First-principles data

r²SCAN+U and HSE06 run on Fe5O8 (C2/m) finished: clamped-ion dielectric permittivity ε(∞) = 5.97, ε0 − ε∞ = 10.9, refractive index = 2.44, optical anisotropy Δn = 0.253, sub-bandgap reflectance = 0.176, electronic contribution to the polarizability = 20.9 Å³ per formula unit
r2SCAN run on Ba(XeF2)5(AsF6)2 (Fmmm) finished: clamped-ion dielectric permittivity ε(∞) = 2.27, ε0 − ε∞ = 3.41, refractive index = 1.51, optical anisotropy Δn = 0.127, sub-bandgap reflectance = 0.041, electronic contribution to the polarizability = 39.2 Å³ per formula unit
r2SCAN run on calcium hafnium oxide (CaHfO3) (R-3) finished: clamped-ion dielectric permittivity ε(∞) = 3.69, ε0 − ε∞ = 9.34, refractive index = 1.92, optical anisotropy Δn = 0.106, sub-bandgap reflectance = 0.100, electronic contribution to the polarizability = 7.62 Å³ per formula unit
r2SCAN run on AgGeTaO5 (C2/c) finished: clamped-ion dielectric permittivity ε(∞) = 4.30, refractive index = 2.07, optical anisotropy Δn = 0.088, sub-bandgap reflectance = 0.122, electronic contribution to the polarizability = 13.1 Å³ per formula unit, highest LO frequency of the IR-active modes = 876 cm^-1
PBE0 run on SrBrF3 (P-6m2) finished: clamped-ion dielectric permittivity ε(∞) = 2.30, lowest zone-centre optical mode frequency = 72 cm^-1, ω_max(Γ) with LO–TO splitting = 520 cm^-1
r2SCAN run on Mg6HfO8 (Fm-3m) finished: clamped-ion dielectric permittivity ε(∞) = 3.15, ε0 − ε∞ = 8.43, refractive index = 1.78, optical anisotropy Δn = 0.000, sub-bandgap reflectance = 0.078, electronic contribution to the polarizability = 15.7 Å³ per formula unit
r²SCAN+U and r²SCAN+U+rVV10 run on CsW3Br3Cl4 (P-31c) finished: clamped-ion dielectric permittivity ε(∞) = 3.77, refractive index = 1.94, optical anisotropy Δn = 0.009, sub-bandgap reflectance = 0.102, electronic contribution to the polarizability = 36.8 Å³ per formula unit, highest LO frequency of the IR-active modes = 324 cm^-1
r²SCAN and HSE06 run on Gd3BiO7 (Cmcm) finished: clamped-ion dielectric permittivity ε(∞) = 4.32, ε0 − ε∞ = 18.3, refractive index = 2.08, optical anisotropy Δn = 0.040, sub-bandgap reflectance = 0.123, electronic contribution to the polarizability = 19.8 Å³ per formula unit
r²SCAN and HSE06 run on Sr2CuGe2O7 (P-421m) finished: clamped-ion dielectric permittivity ε(∞) = 3.04, refractive index = 1.74, optical anisotropy Δn = 0.050, sub-bandgap reflectance = 0.073, electronic contribution to the polarizability = 17.3 Å³ per formula unit, highest LO frequency of the IR-active modes = 849 cm^-1
r²SCAN+U and HSE06 run on Li2VF6 (P42/mnm) finished: clamped-ion dielectric permittivity ε(∞) = 2.35, ε0 − ε∞ = 5.73, refractive index = 1.53, optical anisotropy Δn = 0.015, sub-bandgap reflectance = 0.044, electronic contribution to the polarizability = 6.90 Å³ per formula unit
HSE06 run on glaserite-type tripotassium sodium diselenate (P-3m1) finished: clamped-ion dielectric permittivity ε(∞) = 2.37, refractive index = 1.54, optical anisotropy Δn = 0.019, sub-bandgap reflectance = 0.045, electronic contribution to the polarizability = 16.6 Å³ per formula unit
r2SCAN run on Ba2Ta6O15(TeO3)2 (C2/m) finished: clamped-ion dielectric permittivity ε(∞) = 4.41, ε0 − ε∞ = 29.7, refractive index = 2.10, optical anisotropy Δn = 0.124, sub-bandgap reflectance = 0.126, electronic contribution to the polarizability = 57.8 Å³ per formula unit
HSE06 run on AgNiGaF6 (P-31c) finished: clamped-ion dielectric permittivity ε(∞) = 2.26, refractive index = 1.50, optical anisotropy Δn = 0.033, sub-bandgap reflectance = 0.040, electronic contribution to the polarizability = 8.57 Å³ per formula unit
r2SCAN run on YSc2N3 (P-3m1) finished: clamped-ion dielectric permittivity ε(∞) = 10.2, ε0 − ε∞ = 49.0, refractive index = 3.19, optical anisotropy Δn = 0.024, sub-bandgap reflectance = 0.274, electronic contribution to the polarizability = 13.5 Å³ per formula unit
r²SCAN and r²SCAN+rVV10 run on Ag2HgSnS4 (Pmn21) finished: clamped-ion dielectric permittivity ε(∞) = 8.00, ε0 − ε∞ = 5.88, refractive index = 2.83, optical anisotropy Δn = 0.076, sub-bandgap reflectance = 0.228, electronic contribution to the polarizability = 32.5 Å³ per formula unit
HSE06 run on Lu11Y5O24 (C2) finished: clamped-ion dielectric permittivity ε(∞) = 3.60, refractive index = 1.90, optical anisotropy Δn = 0.001, sub-bandgap reflectance = 0.096, electronic contribution to the polarizability = 62.9 Å³ per formula unit
HSE06 run on SrBOF3 (P21/c) finished: clamped-ion dielectric permittivity ε(∞) = 2.26, refractive index = 1.50, optical anisotropy Δn = 0.020, sub-bandgap reflectance = 0.041, electronic contribution to the polarizability = 4.90 Å³ per formula unit
r²SCAN+U and HSE06 run on hematophanite-type Pb4Fe3O8Br (remark: has imaginary modes) finished: clamped-ion dielectric permittivity ε(∞) = 6.18, refractive index = 2.49, optical anisotropy Δn = 0.043, sub-bandgap reflectance = 0.182, electronic contribution to the polarizability = 36.6 Å³ per formula unit, highest LO frequency of the IR-active modes = 695 cm^-1
HSE06 run on Rb3NiO2 (P4_2/mnm) finished: clamped-ion dielectric permittivity ε(∞) = 3.19, refractive index = 1.79, optical anisotropy Δn = 0.032, sub-bandgap reflectance = 0.079, electronic contribution to the polarizability = 14.1 Å³ per formula unit
HSE06 run on Zr3O3N2 (Cmcm) finished: clamped-ion dielectric permittivity ε(∞) = 4.98, refractive index = 2.23, optical anisotropy Δn = 0.210, sub-bandgap reflectance = 0.145, electronic contribution to the polarizability = 15.6 Å³ per formula unit
r²SCAN+rVV10 and PBEsol+U run on iron thiogallate (FeGa2S4) (P-3m1) finished: clamped-ion dielectric permittivity ε(∞) = 6.80, ε0 − ε∞ = 2.84, refractive index = 2.61, optical anisotropy Δn = 0.171, sub-bandgap reflectance = 0.198, electronic contribution to the polarizability = 22.0 Å³ per formula unit
HSE06 run on SrZrGe2O7 (C2) finished: clamped-ion dielectric permittivity ε(∞) = 3.27, refractive index = 1.81, optical anisotropy Δn = 0.041, sub-bandgap reflectance = 0.083, electronic contribution to the polarizability = 15.8 Å³ per formula unit
r²SCAN and r²SCAN+rVV10 run on AgCdAlTe3 (Cm) finished: clamped-ion dielectric permittivity ε(∞) = 7.70, ε0 − ε∞ = 2.37, refractive index = 2.78, optical anisotropy Δn = 0.037, sub-bandgap reflectance = 0.221, electronic contribution to the polarizability = 31.4 Å³ per formula unit
r²SCAN and r²SCAN+rVV10 run on Sr2ZnBiSb (Cmc2_1) finished: clamped-ion dielectric permittivity ε(∞) = 11.8, ε0 − ε∞ = 6.57, refractive index = 3.43, optical anisotropy Δn = 0.109, sub-bandgap reflectance = 0.301, electronic contribution to the polarizability = 30.2 Å³ per formula unit
r2SCAN run on PtSbAs (P2_13) finished: clamped-ion dielectric permittivity ε(∞) = 28.0, ε0 − ε∞ = 5.18, refractive index = 5.29, optical anisotropy Δn = 0.000, sub-bandgap reflectance = 0.465, electronic contribution to the polarizability = 13.2 Å³ per formula unit
HSEsol run on BaNd2CuO5 (P4/mbm) finished: clamped-ion dielectric permittivity ε(∞) = 4.51
r²SCAN+U and HSE06 run on K2CrH2F8 (P2_1/c) finished: clamped-ion dielectric permittivity ε(∞) = 2.01, ε0 − ε∞ = 3.00, refractive index = 1.42, optical anisotropy Δn = 0.039, sub-bandgap reflectance = 0.030, electronic contribution to the polarizability = 10.6 Å³ per formula unit
r2SCAN run on Ca2In2O5 (Ima2) finished: clamped-ion dielectric permittivity ε(∞) = 3.91, ε0 − ε∞ = 9.30, refractive index = 1.98, optical anisotropy Δn = 0.021, sub-bandgap reflectance = 0.108, electronic contribution to the polarizability = 15.0 Å³ per formula unit
r2SCAN run on SrGa3Al9O19 (P6_3/mmc) finished: clamped-ion dielectric permittivity ε(∞) = 3.28, refractive index = 1.81, optical anisotropy Δn = 0.011, sub-bandgap reflectance = 0.083, electronic contribution to the polarizability = 31.2 Å³ per formula unit, highest LO frequency of the IR-active modes = 867 cm^-1
PBEsol+U run on CrWO4 (Cmmm) finished: clamped-ion dielectric permittivity ε(∞) = 6.76, ε0 − ε∞ = 15.0, refractive index = 2.60, optical anisotropy Δn = 0.294, sub-bandgap reflectance = 0.198, electronic contribution to the polarizability = 10.0 Å³ per formula unit
r2SCAN run on ScAuGe (F-43m) finished: clamped-ion dielectric permittivity ε(∞) = 19.4, ε0 − ε∞ = 1.21, refractive index = 4.41, optical anisotropy Δn = 0.000, sub-bandgap reflectance = 0.397, electronic contribution to the polarizability = 12.4 Å³ per formula unit
r²SCAN and HSE06 run on CuMg2(PO4)2 (P-1) finished: clamped-ion dielectric permittivity ε(∞) = 2.75, ε0 − ε∞ = 3.34, refractive index = 1.66, optical anisotropy Δn = 0.110, sub-bandgap reflectance = 0.061, electronic contribution to the polarizability = 12.6 Å³ per formula unit